Calculated properties

formula, symmetry, method, result
O6V2Zr, "Pnma, no. 62", r2SCAN+U, unit cell volume 371.5 Å³; number of formula units Z 4
VTc3, Fm-3m, r2SCAN, unit cell volume (16 atoms) 224.8 Å³
CdAlSbSe, Pmn21, r2SCAN, unit cell volume 231.0 Å³; number of formula units Z 2
bcc TeF6, Im-3m, PET-MAD-S 1.6+D3(BJ) (machine-learned potential), unit cell volume 247.4 Å³; number of atoms in the cell 14
As2Ga3Sb, "Cmc2_1, no. 36", r2SCAN, unit cell volume 592.6 Å³; number of formula units Z 4
Ge2Ir, "P6/mmm, no. 191", HSE06, unit cell volume (Z = 1) 47.82 Å³
Al2K2O7Sb2, "P-3m1, no. 164", r2SCAN, unit cell volume 222.7 Å³; number of atoms in the cell 13
H7LiPt2, "I4/mmm, no. 139", r2SCAN, unit cell volume 182.4 Å³; number of formula units Z 2
Cu4GeHg2S4Se4Si, "P1, no. 1", PBEsol, unit cell volume 332.0 Å³; number of formula units Z 1
ordered In2Sn0.5Si0.5O5, "Amm2, no. 38", LDA, unit cell volume (32 atoms) 414.7 Å³
AsCdInS, "R3m, no. 160", sX-LDA, unit cell volume (hexagonal axes) 314.9 Å³; number of atoms in the cell 12
CFe2MnSn, "C2/m, no. 12", r2SCAN, unit cell volume 126.3 Å³; number of atoms in the cell 10; volume per atom 12.63 Å³
Ce2CuO4, I4/mmm, PBEsol, unit cell volume (14 atoms) 180.6 Å³
C6N2Nb4Ta3V, "Cm, no. 8", MACE-MPA-0 (machine-learned potential), unit cell volume 362.0 Å³; number of atoms in the cell 32; volume per atom 11.31 Å³
EuIn2Mg6, "P4/mmm, no. 123", r2SCAN, unit cell volume 225.4 Å³; number of atoms in the cell 9; volume per atom 25.04 Å³
NbW2, "I4/mmm, no. 139", PBE, unit cell volume (Z = 2) 99.75 Å³
GeOsS, "P2_1/c, no. 14", r2SCAN+rVV10, unit cell volume 191.5 Å³; number of atoms in the cell 12
ordered BaTe0.5Se0.5S, "Pm, no. 6", HSE06+D3, unit cell volume (6 atoms) 191.5 Å³
Cu3Ni, "Pm-3m, no. 221", PET-OMat-S (machine-learned potential), unit cell volume 45.93 Å³; number of formula units Z 1
LaLiS2, "I4_1/amd, no. 141", PET-OMat-S (machine-learned potential), unit cell volume 382.2 Å³; number of atoms in the cell 16; volume per atom 23.89 Å³
BaRh2Si, "R-3m, no. 166", r2SCAN+rVV10, "unit cell volume (hexagonal axes, Z = 3) 251.9 Å³"
Ag3ISe, "P2_1, no. 4", r2SCAN+rVV10, unit cell volume (10 atoms) 243.8 Å³
AgVF7, P-1, r2SCAN+U, unit cell volume 246.8 Å³; number of formula units Z 2; volume per atom 13.71 Å³
In5N2PSbAs, Cm, N12, unit cell volume 450.2 Å³; number of atoms in the cell 20
AlGaS2Se, "Cm, no. 8", r2SCAN, unit cell volume (10 atoms) 228.5 Å³; volume per atom 22.85 Å³
MoSe4V, "Pm, no. 6", rev-vdW-DF2, unit cell volume 119.1 Å³; number of atoms in the cell 6
BrPbS, "C2/m, no. 12", r2SCAN+rVV10, unit cell volume (Z = 4) 358.6 Å³; volume per atom 29.88 Å³
Br6CuSbTl, "C2, no. 5", r2SCAN+rVV10, unit cell volume 589.7 Å³; number of formula units Z 2
Al4As7In4N, "R3m, no. 160", PBE0, unit cell volume (hexagonal axes) 1141 Å³; number of atoms in the cell 48
Sn3Te4, R-3m, LDA, "unit cell volume (hexagonal axes, Z = 3) 648.8 Å³; volume per atom 30.89 Å³"
Cu2TaTi3V2, "Pmm2, no. 25", BEEF-vdW, unit cell volume (8 atoms) 119.8 Å³
C11H15NO7S2V, "P-1, no. 2", r2SCAN+rVV10, unit cell volume (74 atoms) 733.3 Å³; volume per atom 9.910 Å³